{"formula": "BaHfSb2S2", "sg": "P4mm", "xc": "PET-MAD-S 1.6 (machine-learned potential)", "cell volume [Å³]": 154.0, "number of atoms in the cell": 6, "volume per atom [Å³]": 25.67}
{"formula": "CsLi2F3", "sg": "I4/mmm", "xc": "r2SCAN", "cell volume [Å³]": 160.0, "number of atoms in the cell": 12}
{"formula": "AgCuPt", "sg": "P3m1", "xc": "EAM (force field)", "cell volume [Å³]": 43.12, "number of atoms in the cell": 3}
{"formula": "VF4", "sg": "P21/c", "xc": "r²SCAN+U+rVV10", "cell volume (Z = 2) [Å³]": 120.6}
{"formula": "IrCu4Al3", "sg": "P3m1", "xc": "OFR2", "cell volume [Å³]": 105.7, "number of formula units Z": 1, "volume per atom [Å³]": 13.22}
{"formula": "Zn4Cd2Te5Se", "sg": "Cm", "xc": "HISS", "cell volume (Z = 2) [Å³]": 707.0}
{"formula": "Ni2CuGa3", "sg": "P-3m1", "xc": "mBEEF", "cell volume [Å³]": 73.87, "number of formula units Z": 1}
{"formula": "Ti6C3O2", "sg": "C2/m", "xc": "r2SCAN", "cell volume [Å³]": 237.2, "number of atoms in the cell": 22}